First-principles data

ZrTiZnGa in No. 119 was studied in DFT-r2SCAN, where its nearest neighbours (Ti–Zn) equals 2.86 Å, its nearest neighbours (Zr–Ga) equals 2.86 Å and its nearest neighbours (Zr–Zn) equals 2.86 Å.
Co3Ga in No. 71 was studied in DFT-r2SCAN, where its nearest neighbours (Co–Co) equals 2.44 Å and its nearest neighbours (Co–Ga) equals 2.46 Å.
Pt3V2Se8 in No. 55 was studied in DFT-r2SCAN, where its nearest neighbours (Pt–Se) equals 2.42 Å and its nearest neighbours (V–Se) equals 2.47 Å.
Within DFT-r2SCAN, Sc2Ag in No. 139 is found to have a nearest neighbours (Sc–Ag) of 2.95 Å.
Within r2SCAN+rVV10, TaBTe in No. 166 is found to have a nearest neighbours (B–B) of 1.92 Å, a nearest neighbours (Ta–B) of 2.42 Å and a nearest neighbours (Ta–Te) of 2.79 Å.
Within DFT-r2SCAN, Cs3Rb2UO6 in C2/m is found to have a nearest neighbours (U–O) of 2.06 Å, a nearest neighbours (Rb–O) of 2.90 Å and a nearest neighbours (Cs–O) of 2.92 Å.
C26H24Cl2N8NiO10S2 in P-1 was studied in r2SCAN+rVV10, where its nearest neighbours (O–H) equals 0.98 Å, its nearest neighbours (C–H) equals 1.08 Å, its nearest neighbours (C–N) equals 1.31 Å, its nearest neighbours (O–Cl) equals 1.44 Å, its nearest neighbours (C–S) equals 1.71 Å and its nearest neighbours (Ni–O) equals 2.06 Å.
Within r2SCAN+rVV10, Hg3AsS4Cl in No. 186 is found to have a nearest neighbours (As–S) of 2.28 Å, a nearest neighbours (Hg–S) of 2.46 Å and a nearest neighbours (Hg–Cl) of 2.95 Å.
CaBiO3 in No. 12 was studied in DFT-r2SCAN, where its nearest neighbours (Bi–O) equals 2.11 Å and its nearest neighbours (Ca–O) equals 2.32 Å.
NaPuWO4(SeO4) in I-4 was studied in DFT-r2SCAN, where its nearest neighbours (Se–O) equals 1.65 Å, its nearest neighbours (W–O) equals 1.79 Å, its nearest neighbours (Pu–O) equals 2.40 Å and its nearest neighbours (Na–O) equals 2.53 Å.
Mn5Ge2 in Ibam was studied in DFT-r2SCAN, where its nearest neighbours (Mn–Ge) equals 2.57 Å.
Within r2SCAN+rVV10, CsLaI4 in No. 36 is found to have a nearest neighbours (La–I) of 3.04 Å and a nearest neighbours (Cs–I) of 3.85 Å.
Within r2SCAN+rVV10, MoTeSe in No. 187 is found to have a nearest neighbours (Mo–Se) of 2.55 Å and a nearest neighbours (Mo–Te) of 2.70 Å.
RbCoSeCl6 in No. 1 was studied in r2SCAN+U+rVV10, where its nearest neighbours (Se–Cl) equals 2.19 Å, its nearest neighbours (Co–Cl) equals 2.25 Å and its nearest neighbours (Rb–Cl) equals 3.31 Å.
Within DFT-r2SCAN, Pd8SnBi2 in No. 71 is found to have a nearest neighbours (Pd–Sn) of 2.79 Å, a nearest neighbours (Pd–Bi) of 2.80 Å and a nearest neighbours (Pd–Pd) of 2.82 Å.
Sc3Ru3Ge2P in No. 189 was studied in DFT-r2SCAN, where its nearest neighbours (Ru–P) equals 2.38 Å, its nearest neighbours (Ru–Ge) equals 2.67 Å and its nearest neighbours (Sc–Ge) equals 2.72 Å.